Calculated properties

[r2SCAN meta-GGA] Al2 Cu1 Ru1 (P4/mmm, tetragonal): mean Bader basin volume (Ru) = 24.4 Å³, mean Bader basin volume (Cu) = 15.9 Å³, mean Bader basin volume (Al) = 5.9 Å³